First-principles data

hafnium ditelluride in P6_3mc, +1.6% biaxial strain in the (0001) plane | HSE12 | calculated electronic band gap: 0.45 eV
Co2MnAl in P4/mmm | r2SCAN meta-GGA | ε′(633 nm): 11 | ε″(633 nm): 18
C18H18Cl2N2 in P2_1/c | r²SCAN+rVV10 | C–H nearest-neighbor distance: 1.08 Å | C–N nearest-neighbor distance: 1.28 Å | C–C nearest-neighbor distance: 1.39 Å | C–Cl nearest-neighbor distance: 1.75 Å
cubic Laves phase NdMg2(110)/rhombohedral BaSnF6(01-12) junction | r²SCAN+rVV10 | minimum distance across the interface d_min: 1.92 Å | interfacial dipole energy: 0.00173 eV
hafnium silicate in I4_1/amd, nitrogen substitutional on oxygen adjacent to a silicon antisite on the hafnium site | HSE06 hybrid DFT (remark: N_O–Si_Hf(+5) may not be converged; N_O(+5) may not be converged; the host may rearrange around N_O(+5); the host may rearrange around Si_Hf(+2)) | complex binding energy (Fermi energy at the valence band edge, isolated defects minus complex): 2.34 eV
BaY2Ag3 in P4/mmm | r2SCAN meta-GGA | C11: 69.5 GPa | C12: 43.8 GPa | C13: 36.9 GPa | C33: 87.0 GPa | C44: 18.5 GPa | C66: 30.5 GPa
GaAlN2(010) surface in Pna2_1, 6.3 Å film | CHGNet 0.3.0 (machine-learned potential) | surface energy: 1.36 J/m²
Cs2Li3GaO4 in Ibam | r2SCAN meta-GGA | magnitude of the Ga quadrupole coupling constant: 30.1 MHz | maximum gallium nuclear quadrupole resonance (NQR) frequency: 15.0 MHz | V_zz at the O nucleus: 5.89 ×10²¹ V/m² | O quadrupolar asymmetry parameter η_Q: 0.18 | magnitude of the O quadrupole coupling constant: 3.65 MHz | maximum oxygen nuclear quadrupole resonance (NQR) frequency: 1.09 MHz
NbWSiC3 in P3m1, +1.6% biaxial strain in the (10-10) plane, other dimensions held | PET-OMat-S (machine-learned potential) (remark: without LO-TO splitting) | highest phonon wavenumber at q = 0 (without LO–TO splitting): 674 1/cm
HfZrAg in P4/nmm | N12 | c33: 139.7 GPa | c44: 67.42 GPa | ν_VRH: 0.321 | longitudinal sound speed in the polycrystalline material: 4.119 km s⁻¹ | transverse acoustic velocity v_T in polycrystalline form: 2.115 km s⁻¹ | θ_D from elastic constants: 257.8 K
SrCaFe2O5 in Pna2_1 | r2SCAN meta-GGA | Néel temperature: 690 K | mean-field critical temperature: 1030 K | θ_CW: -1010 K | magnon bandwidth: 120 meV | maximum magnon propagation speed: 39 km s⁻¹ | spin-wave velocity along the slowest direction: 33 km s⁻¹
Ni3Rh4 in Immm | r2SCAN meta-GGA | volume magnetization μ_0M: 0.78 T | spin polarization at E_F: -18 %